disodium tetrasulfide(001) surface (space group I-42d, tetragonal), terminated by 2 S over Na, 2 S and 2 Na by DFT (r2SCAN) -> surface formation energy 0.3 J/m²
BaPtSb (space group P-6m2), (0001) surface, ending in half a plane of Ba over PtSb by r2SCAN+rVV10 -> surface formation energy 1.0 J/m²
CsTaN2(100) surface (space group I-42d, tetragonal) by DFT (r2SCAN) -> surface formation energy 1.6 J/m²
Sr6MgTh6F30(21-31) surface (space group R-3, rhombohedral) by r2SCAN+rVV10 -> surface formation energy 0.8 J/m²
TiNbRu2 (space group Cmmm), (150) surface by DFT (r2SCAN) -> surface formation energy 2.6 J/m²
Na13Cd2(01-1) surface (space group P-1, triclinic) by r2SCAN+rVV10 -> surface formation energy 0.3 J/m²
ThGe (space group P63/mmc), (10-13) surface by DFT (r2SCAN) -> surface formation energy 1.3 J/m²
BaSrRuNbO6 (space group F-43m), (111) surface by DFT (r2SCAN) -> surface formation energy 1.5 J/m²
NaAlSi3O8(010) surface (space group P-1, triclinic) by DFT (r2SCAN) -> surface formation energy 1.3 J/m²
ditantalum carbide(10-11) surface (space group P-31m, trigonal), 10.1 Å thin film by vdW-DF3-opt1 (remark: doubtful: it includes the strain energy of another functional's geometry) -> surface formation energy 3.3 J/m²
BeGeN2(210) surface (space group Pna21, orthorhombic) by r2SCAN+U -> surface formation energy 2.3 J/m²
Al7Si16AsO48(010) surface (space group P1, triclinic) by r2SCAN+rVV10 -> surface formation energy 0.1 J/m²
ZrAuZn (space group P63/mmc), (11-24) surface by DFT (r2SCAN) -> surface formation energy 1.5 J/m²
neodymium oxide fluoride(001) surface (space group Pnma, orthorhombic) by r2SCAN+rVV10 -> surface formation energy 1.2 J/m²
lithium niobate-type magnesium titanium trioxide(10-14) surface by DFT (r2SCAN) (remark: may be polar) -> surface formation energy 2.6 J/m²
YSb3S6 (space group P21/m), (101) surface by r2SCAN+rVV10 -> surface formation energy 0.3 J/m²
La2Sc5Zr3C2N8(100) surface (space group Cm, monoclinic) by DFT (r2SCAN) -> surface formation energy 0.5 J/m²
difluorochlorine(III) tetrafluoroborate(031) surface (space group Amm2, orthorhombic) by r2SCAN+rVV10 (remark: perhaps lowered by a distortion) -> surface formation energy 0.2 J/m²
V5Cr4Zn (space group P4/mmm), (101) surface, 5.7 Å film by DFT (r2SCAN) -> surface formation energy 3.1 J/m²
Nb3Si2 (space group P4/mbm), (111) surface by DFT (r2SCAN) -> surface formation energy 2.3 J/m²
NbCo (space group P63/mmc), (10-10) surface, 12.9 Å film by SevenNet-l3i5 (machine-learned potential) -> surface formation energy 2.0 J/m²
Nb2Co3Ga (space group P63/mmc), (11-21) surface by DFT (r2SCAN) -> surface formation energy 2.6 J/m²
strontium zinc tungstate(10-1) surface (space group P21/c, monoclinic) by DFT (r2SCAN) -> surface formation energy 1.0 J/m²
Ba2Mn2O5 (space group Ama2), (011) surface by DFT (r2SCAN) (remark: may be polar) -> surface formation energy 1.0 J/m²
CsSb (space group P212121), (001) surface by r2SCAN+rVV10 -> surface formation energy 0.2 J/m²
Zr6Hg6C5(0001) surface (space group P-3m1, trigonal) by DFT (r2SCAN) -> surface formation energy 0.3 J/m²
CuAs2(10-1) surface (space group P21/c, monoclinic), terminated by Cu over As by DFT (r2SCAN) -> surface formation energy 0.7 J/m²
PmCd2Sn(112) surface (space group P4/mmm, tetragonal) by DFT (r2SCAN) -> surface formation energy 0.9 J/m²
Co5CuGa4(101) surface (space group P4/mmm, tetragonal), 11.1 Å thin film by hybrid DFT (HSE06) (remark: doubtful: it includes the strain energy of another functional's geometry) -> surface formation energy 1.1 J/m²
Ru3Rh(0001) surface (space group P63/mmc, hexagonal) by DFT-PBEsol -> surface formation energy 2.5 J/m²
Mn3Fe4(11-20) surface (space group R3m, rhombohedral), 6.1 Å thin film by MEAM (force field) (remark: not the ground state) -> surface formation energy 2.0 J/m²
Mg6S5Se(010) surface (space group C2/m, monoclinic), 16.6 Å thin film by DFT (r2SCAN) -> surface formation energy 1.1 J/m²